Computed values

ZnCrF6 in R-3 | HSE | mean atomic volume 12.9 Å³ per atom
tetragonal Cr<sub>12</sub>Ga<sub>2</sub>Zn<sub>3</sub>Se<sub>24</sub> in I-4m2, #119 | r²SCAN | mean atomic volume 21.3 Å³ per atom
trigonal Yb<sub>2</sub>O<sub>2</sub>CN<sub>2</sub> in P-3m1, #164 | HSE | calculated E<sub>g</sub> (direct) 4.08 eV
monoclinic Cs<sub>3</sub>Se<sub>2</sub>O<sub>8</sub> in C2, #5 | r²SCAN shifted to the HSE06 gap | n(589 nm) at 4° from the a axis 1.69 | RI at 589 nm (along b) 1.73 | n(589 nm) nearly ⊥ ab 3.64
hexagonal CrLaGe<sub>3</sub> in P6<sub>3</sub>/mmc, #194, neutral lanthanum vacancy (V<sub>La</sub>), in the lanthanum-rich limit | r²SCAN | E<sub>form</sub> 3.01 eV
Sn<sub>0.067</sub>C<sub>0.933</sub> in Fd-3m, #227, random-alloy phase | r²SCAN (remark: Its mixing energy is beyond any such alloy's, so the calculation probably failed) | mean atomic volume 6.8 Å³ per atom
monoclinic NpUSr<sub>2</sub>N<sub>6</sub> in C2/m, #12 | r²SCAN | total DOS at the Fermi energy calculated with SOC 0.36 per eV per atom
hexagonal YSi<sub>2</sub>(10-10) on a CaF<sub>2</sub>(111) substrate | r²SCAN+rVV10 (remark: this method failed a lab check: work of separation) | W<sub>sep</sub> 0.35 J m⁻²